DFT results

MgCu4Sn-type MgNi4Y
functional: r²SCAN
energy width of the hyperbolic regime: 0.00 eV
C*ab: 11
L*: 82
redness (a*): 2
b* value: 11
smallest principal value of ħω_p: 3.59 eV